| Crystal | Symmetry | Case | experimental value | Method | Remark | Result |
|---|---|---|---|---|---|---|
| K2NaAlSb2 | Ibam, no. 72 | - | - | r²SCAN+rVV10 | - | theoretical Eg 1.36 eV |
| wurtzite GaN | P63mc | As on N's site next to Li on Ga's site | - | HSE06 hybrid DFT | As_N–Li_Ga(+4) can rearrange into a lower defect; As_N–Li_Ga(+4) may not be converged; As_N–Li_Ga can rearrange into a lower defect; a lower state of As_N–Li_Ga(+4) may be missing; shallow levels aren't counted | most positive stable net charge 4 e |
| K2NaSb | P6_3/mmc, no. 194 | - | - | r2SCAN meta-GGA | - | formation enthalpy -0.59 eV atom⁻¹ |
| Bi2Si2O7 (010) | C2/m, no. 12 | Bi termination above 2 O | - | r2SCAN meta-GGA | - | surface formation energy 0.47 J/m2 |
| CsPrF4 | Pnma | - | - | r²SCAN+rVV10 | - | shear elastic modulus 28 GPa; E-modulus 73 GPa |
| C11H12BrClN2O2 | P-1, no. 2 | - | - | r²SCAN+rVV10 | - | principal component of the electric field gradient at the bromine site 73.1 ×10²¹ V/m²; EFG asymmetry parameter η at the Br site 0.11; magnitude of the Br quadrupole coupling constant 546 MHz; highest zero-field quadrupole resonance frequency of the Br nuclei 274 MHz; principal component of the electric field gradient at the chlorine site -2.25 ×10²¹ V/m²; EFG asymmetry parameter η at the Cl site 0.36 |
| BaCu3O4 | Cmmm, no. 65 | - | - | r2SCAN meta-GGA | - | max. phonon frequency 614 cm-1; highest LO phonon frequency at Γ 613 cm-1; arithmetic mean of the phonon frequencies 284 cm-1; Debye temp. (from avg. phonon frequency) 545 K; largest gap in the vibrational density of states (VDOS) 37 cm-1; phonon zero-point energy EZP 52.8 meV/atom |
| Nd2HfS5 | Pnma, no. 62 | - | - | r²SCAN shifted to the HSE06 gap | - | refractive index na at 589 nm 2.98; refractive index along the b axis at 589 nm 3.06; refractive index n in the crystallographic c direction at λ = 589 nm 2.96 |
| LaAlWO6 | P312, no. 149 | - | - | r2SCAN meta-GGA | signs depend on the cell's orientation | piezoelectric charge constant (d14) -20.2 pC/N; piezoelectric charge constant (d22) -3.5 pC/N |
| Y2Zr3Si4 | P21/c | - | - | r2SCAN meta-GGA | - | shear elastic modulus 75.8 GPa; E-modulus 186 GPa; Poisson ratio 0.23; mass density 5.15 g cm⁻³; bulk modulus 115 GPa; universal elastic anisotropy index 0.11 |
| C9H3BCl4F2N2 | P-1, no. 2 | - | - | r²SCAN+rVV10 shifted to the HSE06 gap | - | photon energy at which the direct absorption coefficient reaches 10 μm⁻¹ 2.17 eV; theoretical maximum power conversion efficiency of a 0.5 μm thick solar cell from direct absorption 19.3 % |
| B2 MgAg | - | - | a = 3.287 Å (CsCl type (B2)) | B3LYP | - | cell length a 3.359 angstrom |
| Sr2MgRhO6 | I4/m, no. 87 | - | - | r2SCAN meta-GGA | - | V/N 12.1 Å³ per atom |
| CaMg9Pt2 | I4_1/amd, no. 141 | - | - | r2SCAN meta-GGA | - | ρλ along the worst axis 19.8 ×10⁻¹⁶ Ω m² |
| BaAlBSnO6 | R3, no. 146 | - | - | r2SCAN meta-GGA | - | mass density 4.621 g cm⁻³; mean distance to the closest neighbouring atom 1.698 angstrom; cell length a 5.183 angstrom; c-axis lattice parameter 18.07 angstrom; average distance between B and its 3 nearest neighbours 1.402 angstrom; average distance between Al and its 3 nearest neighbours 1.697 angstrom |
| Sn3As4 (100) | I-42m, no. 121 | - | - | r²SCAN+rVV10 | - | surface formation energy 0.69 J/m2 |